Computed values

Calculations on an Ag-for-Si substitution (Ag_Si) in a-SiN1.333 (site-averaged) with HSE06 hybrid DFT (remark: this method failed its lab check in oxides; a learned potential made the glass) yield a U_eff = E(q+1) + E(q−1) − 2E(q) at q = -2 of 0.83 eV.

With HSE06 hybrid DFT, we obtain for B at an interstitial site (B_i) in a-ZrO2 (site-averaged) (remark: this method failed its lab check; a learned potential made the glass; only 1 of 6 sites gave a value) a U_eff = E(q+1) + E(q−1) − 2E(q) at q = +2 of -0.26 eV.